DFT results

r2SCAN+rVV10 predicts that LuOI (2L) (remark: this method failed a lab check: normal stiffness) has a normal stiffness of 39.1 GPa/nm.
r2SCAN+rVV10 gives 2L-BaSnF4 (remark: this method failed a lab check: normal stiffness) a normal stiffness of 37.8 GPa/nm.
r2SCAN+rVV10 predicts that bilayer NbSe2I2 has a normal stiffness of 35.9 GPa/nm, a shear stiffness of 8.3 GPa/nm and a gap between the layers' outermost nuclei of 2.639 Å.